Ca3AsI3 [I4132]; r2SCAN+rVV10; enthalpy of formation -1.76 eV/atom